DFT results

TaVC [P3m1] was studied in PBEsol, where its second-order elastic constant C13 equals 131.2 GPa, its second-order elastic constant C33 equals 475.9 GPa, its second-order elastic constant C44 equals 98.41 GPa, its ħω_p (directional average) equals 2.582 eV, its basal-plane Drude plasma energy ħω_p equals 2.518 eV and its free-carrier plasma energy in the c direction equals 2.706 eV.
Within PBEsol, rhombohedral ZnGeN₂ [No. 166] is found to have a second-order elastic constant C13 of 95.15 GPa, a second-order elastic constant C33 of 422.4 GPa, a second-order elastic constant C44 of 54.64 GPa, a Hill-averaged Poisson ratio of 0.297, a polycrystalline longitudinal sound velocity of 6.959 km s⁻¹ and a vt (polycrystal) of 3.740 km s⁻¹.
Within r2SCAN, tetragonal AlCo₂Ta [No. 123] is found to have a second-order elastic constant C13 of 151.7 GPa, a second-order elastic constant C33 of 349.9 GPa, a second-order elastic constant C44 of 127.3 GPa, a ħω_p (directional average) of 5.304 eV, a basal-plane Drude plasma energy ħω_p of 5.231 eV and a free-carrier plasma energy in the c direction of 5.447 eV.
Hf [P6/mmm] was studied in PBEsol, where its second-order elastic constant C13 equals 49.70 GPa, its second-order elastic constant C33 equals 254.4 GPa, its second-order elastic constant C44 equals 50.84 GPa, its ħω_p (directional average) equals 4.051 eV, its basal-plane Drude plasma energy ħω_p equals 4.175 eV and its ⟨ρλ⟩ (orientational average) equals 13.62 10⁻¹⁶ Ω m².